First-principles data

r2SCAN with HSE06 band edges predicts that V_S in Ag2HgGeS4 (No. 121) has an emission FWHM at 300 K for hole capture in charge state +1 of 0.38 eV.
r2SCAN predicts that Ba4Ga3Sn (No. 25) has an average Bader charge of Ba of 1.13 e, an average Bader charge of Ga of -1.05 e and an average Bader charge of Sn of -1.35 e.